DFT results

| Crystal | Symmetry | Method | Colour CIELAB (L*) | Colour CIELAB (a*) | Colour CIELAB (b*) | Colour CIELAB (C*) |
|---|---|---|---|---|---|---|
| rhombohedral Ca$_{4}$MgAl$_{2}$ | R$\bar{3}$m | r²SCAN | 74 | -2 | -9 | 9 |
| tetragonal Ta$_{2}$NbV | P4/mmm | r²SCAN | 77 | 0.00 | 1 | 1 |
| BiIn2S4 | Imma | r²SCAN+rVV10 | 56 | 1 | -7 | 7 |
| tetragonal CaRh$_{2}$Zn$_{2}$ | P4/mbm | r²SCAN | 75 | 3 | 3 | 4 |
| cubic Zn$_{4}$InGa | F$\bar{4}$3m | r²SCAN | 97 | 0.00 | 1 | 1 |
| Mg4Sc3S8 | C2/m | r²SCAN | 49 | -1 | -7 | 8 |
| monoclinic Mn$_{5}$C$_{2}$ | C2/c | r²SCAN | 77 | 0.00 | 4 | 4 |
| tetragonal Sc$_{5}$Ir$_{4}$Ga | P4/mmm | r²SCAN | 77 | 4 | 14 | 15 |